Calculated properties

Calculations on the Mn₅Sn₇(101) surface [I4mm, No. 107] (top layer 2 Sn, then Sn and, on the other side, top layer Mn, then Sn) with DFT-r2SCAN yield a mean surface energy γ of 0.73 J/m2 and a mean direction-averaged surface stress (tensile positive) of 0.9 N/m. With r2SCAN+rVV10, we obtain for the Y₅AgTe₄(101) surface [I4/m, No. 87] (top layer Te, then Y and Te and, on the other side, top layer Y, then Te, Y and Ag) a mean surface energy γ of 1.05 J/m2 and a mean direction-averaged surface stress (tensile positive) of 0.5 N/m. With DFT-r2SCAN, we obtain for the Fe₃Ir(111) surface [Fm3̄m, No. 225] (top layer Fe, then Ir and, on the other side, top layer Fe, then Fe and Ir) a mean surface energy γ of 2.59 J/m2 and a mean direction-averaged surface stress (tensile positive) of -0.1 N/m. With DFT-r2SCAN, we obtain for the EuCuOSe(001) surface [P4/nmm, No. 129] (top layer Eu, then 2 O and, on the other side, top layer Se, then 2 Cu) a mean surface energy γ of 0.98 J/m2 and a mean direction-averaged surface stress (tensile positive) of -0.5 N/m. Calculations on the Cu₂ZnGaTe₄(110) surface [I4̄2m, No. 121] (top layer ZnGaTe₂, then Cu₂Te₂ and, on the other side, top layer Cu₂Te₂, then ZnGaTe₂) with r2SCAN+rVV10 yield a mean surface energy γ of 0.53 J/m2 and a mean direction-averaged surface stress (tensile positive) of 0.4 N/m. With r2SCAN+U, we obtain for the CoP₂O₆(001) surface [C2/c, No. 15] (top layer 2 O, then O and P) a mean surface energy γ of 0.86 J/m2, an occupied surface-state energy relative to the VBM of 0.19 eV and a mean direction-averaged surface stress (tensile positive) of -0.1 N/m. With DFT-r2SCAN, we obtain for the CsCl-type TmTl(111) surface (top layer Tl, then Tm and, on the other side, top layer Tm, then Tl) a mean surface energy γ of 0.96 J/m2 and a mean direction-averaged surface stress (tensile positive) of 1.4 N/m. With DFT-r2SCAN, we obtain for the alpha′-Ag₃In(100) surface [Pm3̄m, No. 221] (top layer AgIn, then 2 Ag and, on the other side, top layer 2 Ag, then AgIn) a mean surface energy γ of 0.91 J/m2 and a mean direction-averaged surface stress (tensile positive) of 0.8 N/m. Calculations on the ZnSnBi₂(101) surface [I4̄2d, No. 122] (top layer Bi, then Zn and, on the other side, top layer Zn, then Bi) with r2SCAN+rVV10 yield a mean surface energy γ of 0.57 J/m2 and a mean direction-averaged surface stress (tensile positive) of 1.0 N/m. With DFT-r2SCAN, we obtain for the Ag₂HgGeS₄(101) surface [I4̄2m, No. 121] (top layer half a plane of Hg, then S) a mean surface energy γ of 0.31 J/m2 and a mean direction-averaged surface stress (tensile positive) of -0.1 N/m. Calculations on the MgSc₂SnO₆(112̄0) surface [R3, No. 146] (top layer O, then 2 O) with DFT-r2SCAN yield a mean surface energy γ of 1.61 J/m2, an occupied surface-state energy relative to the VBM of 0.69 eV, an offset of the empty surface band minimum below the bulk CBM of 0.63 eV and a mean direction-averaged surface stress (tensile positive) of 1.7 N/m. With DFT-r2SCAN, we obtain for the MnV₂Se₄(201̄) surface [C2/m, No. 12] (top layer Se, then VSe) a mean surface energy γ of 0.32 J/m2 and a mean direction-averaged surface stress (tensile positive) of 1.1 N/m. With r2SCAN+U, we obtain for the (10-1) surface of CrV3O9 [C2/c] (ending in O over O) a mean surface energy γ of 0.73 J/m2, an occupied surface-state energy relative to the VBM of 0.94 eV and a mean direction-averaged surface stress (tensile positive) of -0.1 N/m. Calculations on the Y₅Rh₂O₁₂(001) surface [C2/m, No. 12] (top layer Y, then 2 O and, on the other side, top layer YO₂, then 2 O) with DFT-r2SCAN yield a mean surface energy γ of 1.36 J/m2 and a mean direction-averaged surface stress (tensile positive) of -0.3 N/m. With DFT-r2SCAN, we obtain for the A15 Mo₃Ir(100) surface (top layer Mo, then Mo₂Ir and, on the other side, top layer Mo₂Ir, then Mo) a mean surface energy γ of 3.00 J/m2 and a mean direction-averaged surface stress (tensile positive) of 3.0 N/m. Calculations on the (10-10) surface of ZrAgAl [P-6m2] (ending in half a plane of Ag over Al and, on the other side, ending in half a plane of Ag over Zr) with DFT-r2SCAN yield a mean surface energy γ of 1.79 J/m2 and a mean direction-averaged surface stress (tensile positive) of 2.4 N/m.